DFT results

Q: What does r2SCAN with HSE06 band edges give for substitutional tellurium on the antimony site in CaAgSb (space group Pnma, No. 62) (under the most favorable growth conditions for the defect) (remark: further charges may be stable)?
A: The defect formation energy at the valence band maximum (q = +1) is 1.16 eV and the defect formation energy at the valence band maximum (q = 0) is 1.56 eV.

Task: estimate the r²SCAN result for NiIrGe2 (space group Pmc21).
Answer: plasma energy 3.52 eV, Fermi-surface rms average of vF 4.87 ×10⁵ m/s, λ × ρ0 20.8 ×10⁻¹⁶ Ω m², minimum unscreened plasma frequency 2.75 eV, largest principal plasma frequency 4.41 eV and figure of merit ρλ along the optimal transport axis 14.2 ×10⁻¹⁶ Ω m²

Task: estimate the r²SCAN result for KMg2Cd2P3 (space group R-3m, No. 166) (using the KMg2Cd2As3 cell parameters).
Answer: lowest ω_opt(Γ) (< 0 if imaginary) 48.67 cm^-1

Task: estimate the r²SCAN result for NbFe2Ir (space group P4/mmm, No. 123).
Answer: average interband dielectric loss factor ε″ over the 800–2500 nm band 42

Task: estimate the r2SCAN+U result for GeMoO4 (space group Cmmm, No. 65).
Answer: total magnetic moment per atom 0.00 μB per atom

Q: What does r²SCAN give for Ta5B2P (space group I4/mcm, No. 140)?
A: The Ta 5d PDOS at EF (states/eV/Ta atom) is 0.24, the B 2p PDOS at EF (states/eV/B atom) is 0.043 and the P 3p PDOS at EF (states/eV/P atom) is 0.022.

Q: What does r²SCAN give for Ba2HgB2S6 (space group C2/m, No. 12)?
A: The hole mass along the b-axis is 0.26 m₀, the effective mass of holes along c* is 1.7 m₀ and the effective mass of holes in the a direction is 11 m₀.

Q: What does r²SCAN give for Hf3Sc3CoSb2 (space group P-62m, No. 189)?
A: The density is 8.442 g/cm3, the mean nearest-neighbour distance is 2.817 angstrom, the lattice parameter a is 7.706 angstrom, the unit-cell edge length c is 3.721 angstrom and the average nearest-neighbor distance at the 13-coordinate Sc site is 3.257 angstrom.

Task: estimate the HSE06 result for Ag2CdGeTeSe3 (111) (space group Cm, No. 8) (Ag-terminated, with Se and Cd beneath, from the bulk band edges).
Answer: surface ionization energy 5.63 eV

Task: estimate the r²SCAN result for Ni2IrZn8 (space group Cmmm, No. 65).
Answer: imaginary dielectric function ε2 (interband only) at 0.5 eV 84, imaginary dielectric function ε2 (interband only) at 0.75 eV 49, imaginary dielectric function ε2 (interband only) at 1 eV 37, imaginary dielectric function ε2 (interband only) at 1.25 eV 24, imaginary dielectric function ε2 (interband only) at 1.5 eV 19 and imaginary dielectric function ε2 (interband only) at 2 eV 13

Task: estimate the r²SCAN result for interstitial platinum (Pt_i) diffusion in ordered In0.5Ga0.5As (space group P-4m2, No. 115) (ordered zinc-blende, q=+1, unpaired electrons: 1) (remark: The search reached its limit of time before it had tried every likely hop, so a lower path is likelier than usual).
Answer: barrier to migration along, but not necessarily only along, [1 -1 0] 0.74 eV and Em (3D, upper bound) 0.80 eV

Q: What does r²SCAN give for YBi(AsO4)2 (100) (space group I-4m2, No. 119) (terminated by 2 O, with YBiAs2O4 beneath)?
A: The γ_surf is 0.55 J m⁻².

Q: What does r2SCAN+rVV10 give for Ca2Bi (space group I4/mmm, No. 139)?
A: The ΔHf is -0.94 eV atom⁻¹.

Q: What does r2SCAN+rVV10 give for C12H24N2O2 (space group P2_1/c, No. 14)?
A: The stiffness coefficient c44 is 7.4 GPa, the stiffness coefficient c55 is 20.3 GPa, the stiffness coefficient c66 is 3.4 GPa, the stiffness coefficient c15 is -9.1 GPa, the stiffness coefficient c25 is 4.6 GPa and the stiffness coefficient c35 is -1.5 GPa.

Q: What does r²SCAN give for Zr2PtNi (space group Pmn2_1, No. 31)?
A: The volume is 17.9 Å³/atom.

Q: What does r2SCAN+U+rVV10 give for FePtBr6 (space group C2/c)?
A: The net moment μ_net of the free-standing layer is 4 μB per formula unit, the layer thickness between outermost atomic planes is 2.91 angstrom, the single-layer strain on separation from the parent crystal is 0.0 %, the bulk interlayer spacing is 5.99 angstrom and the d_min (interlayer, atom to atom) is 3.76 angstrom.

Task: estimate the r2SCAN+rVV10 result for melt-quenched amorphous Se-Te-As-Sb (26 at.% Te, 17 at.% As and 13 at.% Sb, balance Se) (remark: a learned potential made the glass; its conductivities tend to be high).
Answer: κ_min (Cahill-Pohl, 300 K) 0.25 W/(m K), Cahill–Pohl κ_min in the high-temperature limit 0.25 W/(m K), longitudinal sound velocity 2.17 km s⁻¹ and shear wave speed 1.14 km s⁻¹

Task: estimate the r2SCAN with HSE06 band edges result for S on Se's site in GaPSeS3 (space group P1) (in the growth that favours it most).
Answer: defect formation energy at the valence band maximum (q = +1) -0.06 eV, defect formation energy at the valence band maximum (q = 0) -0.01 eV, defect formation energy at the valence band maximum (q = -1) 3.30 eV and defect formation energy at the valence band maximum (q = -2) 6.29 eV

Task: estimate the r²SCAN result for Ta2PtAl3 (space group P6_3/mmc, No. 194) (remark: metallic, and in good metals electrons carry most of the heat).
Answer: electronic heat conductivity λe at 300 K by the Wiedemann–Franz–Lorenz law 36 W/(m K), K/G 1.60, longitudinal wave velocity 5.55 km s⁻¹, transverse sound velocity 3.24 km s⁻¹, average sound velocity 3.59 km s⁻¹, θD 430 K and κ_min 1.1 W/(m K)

Q: What does r²SCAN give for Na3TcO5 (space group P3_121, No. 152)?
A: The volume is 13.0 Å³/atom.

Q: What does r2SCAN+rVV10 give for KBe2PuCl8 (space group R-3, No. 148)?
A: The spacing between the uppermost valence band and the next one of like spin is 0.20 eV and the magnitude of the VBM offset between spin channels is 1.17 eV.

Q: What does r²SCAN give for Ca3Ga3Ge3O14 (10-10) (space group P321, No. 150) (O-terminated, with Ca beneath)?
A: The outward displacement of the outermost O atoms relative to the slab centre is -0.12 angstrom.

Task: estimate the r2SCAN shifted to the HSE06 gap result for Li3VO4·6H2O (space group R3, No. 146).
Answer: photon energy hν at the 1 per micron onset of direct absorption 5.81 eV, computed offset of the absorption onset above the band gap 0.04 eV, photon energy hν at the 10 per micron onset of direct absorption 5.81 eV, direct-transition absorption coefficient α(589 nm) 0.00 per μm and ideal solar cell efficiency for a 0.5 μm thick absorber with direct absorption only 0.0 %

Task: estimate the r²SCAN result for a neutral vacant iridium site in CaIrO4 (space group P2_1, No. 4) (Ir-rich limit).
Answer: energy of formation with atoms fixed at their unrelaxed positions 10.49 eV and change in net magnetic moment 1.5 μB

Q: What does r²SCAN give for Y4Mg3Au (space group P4/mmm)?
A: The real part of the dielectric function at 633 nm is -3.1 and the optical dielectric constant (imaginary part, 633 nm) is 16.

Q: What does r²SCAN give for MgTeO3 (space group Pnma, No. 62)?
A: The stiffness coefficient c44 is 56.4 GPa, the stiffness coefficient c55 is 22.6 GPa and the stiffness coefficient c66 is 47.6 GPa.

Task: estimate the r2SCAN+SOC result for C12H10N2S2 (space group P21).
Answer: VB spin splitting 0.00 meV and energy separation of the spin-split conduction bands 0.00 meV

Task: estimate the r²SCAN result for YCuMg14O16 (space group P4/mmm, No. 123).
Answer: ΔHf -2.82 eV atom⁻¹

Task: estimate the rSCAN result for HfSn3S7Se (space group R3m, No. 160).
Answer: electron effective mass 0.42 m₀

Q: What does r2SCAN with HSE06 band edges give for substitutional promethium on the antimony site in stibiocolumbite (NbSbO4) (under the most favorable growth conditions for the defect)?
A: The defect formation energy at the valence band maximum (q = 0) is 0.74 eV.

Task: estimate the r²SCAN result for Eu(OH)At (space group Pnma, No. 62).
Answer: electron effective mass 0.25 m₀

Task: estimate the r²SCAN result for Nb6PdPt (space group Pm-3, No. 200).
Answer: imaginary dielectric function ε2 (interband only) at 0.5 eV 120, imaginary dielectric function ε2 (interband only) at 0.75 eV 87, imaginary dielectric function ε2 (interband only) at 1 eV 70, imaginary dielectric function ε2 (interband only) at 1.25 eV 54, imaginary dielectric function ε2 (interband only) at 1.5 eV 50 and imaginary dielectric function ε2 (interband only) at 2 eV 35